Simulation summary

| compound | space group | case | theory | remark | electronic heat capacity coefficient γ [mJ/(mol K²)] |
|---|---|---|---|---|---|
| RhIr | P-6m2, no. 187 | - | PBEsol+DMFT | - | 7.246 |
| Cu2AgCl4 | P-42m, no. 111 | at 1 GPa | PBEsol+DMFT | - | 31.654 |
| WMoO5 | I4mm, no. 107 | - | PBEsol+DMFT | - | 8.603 |
| PtPdRh2O4 | P2/m, no. 10 | - | PBEsol+DMFT | doubtful: differences from other cells or methods may come from unequal k-meshes, smearings or other settings | 4.992 |
| WV8 | I4/mmm, no. 139 | - | PBEsol+DMFT | - | 39.312 |
| VSn | P6/mmm | +2% biaxial strain in the (10-10) plane, other dimensions held | PBEsol+DMFT | - | 8.274 |
| ZnIrCo2 | P4/mmm, no. 123 | - | PBEsol+DMFT | - | 72.36 |
| NiSrGe3 | I4mm, no. 107 | (100) face, 4.3 Å film | PBEsol+DMFT | - | 7.890 |